| compound | symmetry | system | method | remark | result |
|---|---|---|---|---|---|
| Cu2Al2TeSe3 | C2 | Co on Cu's site | r2SCAN with HSE06 band edges | further charges may be stable | (+/0) donor level above the valence band 0.91 eV; donor ionization energy (+/0) 1.18 eV |
| tetragonal Ti₃Pd₅ | P4/mmm, #123 | neutral Ti vacancy, 2h position, fractional coordinates 0.5, 0.5, 0.36, under titanium-rich conditions | DFT (r2SCAN) | - | E_f (unrelaxed) 2.70 eV |
| Mn4OF6 | P42/nmc | - | r2SCAN+U | - | magnetic moment 0.00 μ_B/atom |
| orthorhombic Cd₃BeO₄ | Pmn2₁, #31 | - | DFT (r2SCAN) | - | effective e33 along the optimum direction 1.25 C m⁻²; maximum longitudinal piezoelectric strain coefficient 15.5 pC/N; maximum shear piezoelectric coefficient d 22.4 pC/N; hydrostatic d coefficient magnitude 0.5 pC/N; effective g33 along the optimum direction 124 mV m/N; largest squared electromechanical coupling coefficient for thickness vibration 8.0 % |
| covellite CuS | P6₃/mmc, #194 | electrons | r2SCAN with spin–orbit coupling | The undoped crystal's own electrons and holes change the coefficient by 10 μV/K or more up to 10²¹ per cm³ at 300 K, up to 10²¹ at 600 K and up to 10²¹ at 900 K, and the second set's often at heavier doping and lower temperature too. Those values, of which some even have their sign reversed, hang on the overlap, and on giving electrons and holes the same relaxation time. r2SCAN can close a real gap. HSE06 gives these bands no gap | thermoelectric power (TEP) at 600 K with doping of 1e+18 per cubic centimetre 16 μV K⁻¹; thermoelectric power (TEP) at 600 K with doping of 1e+19 per cubic centimetre 16 μV K⁻¹; thermoelectric power (TEP) at 600 K with doping of 1e+20 per cubic centimetre 16 μV K⁻¹; thermoelectric power (TEP) at 600 K with doping of 1e+21 per cubic centimetre 18 μV K⁻¹ |
| tetragonal Sr₂Cu₄Ga₃Sn | P4̄m2, #115 | Cu-site Pd (site 3 of 3), 25% Pd substitution | rev-vdW-DF2 | - | electronic DOS in a window of about ±0.4 eV centered on the Fermi energy 0.481 states/eV per atom |
| tetragonal Zr₄CuPdAs₆ | I4̄2m, #121 | - | hybrid DFT (HSE06) | - | volume per atom 18.5 Å3/atom |
| Ag(C6H6N4)(PF6) | P-1 | - | r2SCAN+rVV10 | - | formation energy relative to the convex hull 193 meV per atom; atomisation energy per atom 4.66 eV per atom; calculated density 2.54 g/cm3 |
| NiCuIn4 | I4/mcm | - | DFT (r2SCAN) | - | average Bader volume per Ni atom 14.7 Å3; average Bader volume per Cu atom 15.1 Å3; average Bader volume per In atom 21.5 Å3 |
| orthorhombic InP₄N₇ | Pmn2₁, #31 | electrons | HSE06 with spin–orbit coupling | - | thermoelectric power (TEP) at 600 K with doping of 1e+18 per cubic centimetre -658 μV K⁻¹; thermoelectric power (TEP) at 600 K with doping of 1e+19 per cubic centimetre -462 μV K⁻¹; thermoelectric power (TEP) at 600 K with doping of 1e+20 per cubic centimetre -282 μV K⁻¹; thermoelectric power (TEP) at 600 K with doping of 1e+21 per cubic centimetre -138 μV K⁻¹ |
| Sr₃V₂O₈(0001)/AlF₃(0001) interface | - | - | r2SCAN+rVV10 | - | W_sep 0.243 J/m^2; shortest nearest-neighbour distance across the interface 2.72 angstrom; interface dipole potential step ΔV -0.138 eV |
| tetragonal BaMg₂Hf₂O₇ | I4/mmm, #139 | - | r2SCAN shifted to the HSE06 gap | - | RI at 589 nm (polarization ⊥ c) 1.96; refractive index nc at 589 nm 1.94 |